alpha-V2O5 (Pmmn, #59) was studied in r²SCAN+rVV10, where its thermal pressure at 300 K (a) equals 0.98 MPa/K, its thermal pressure at 300 K (b) equals 1.3 MPa/K and its thermal pressure at 300 K (c) equals 1.7 MPa/K. Within r²SCAN+rVV10, cinnabar-type HgSe is found to have a thermal pressure at 300 K (a) of 1.3 MPa/K, a thermal pressure at 300 K (b) of 1.3 MPa/K and a thermal pressure at 300 K (c) of 1.8 MPa/K.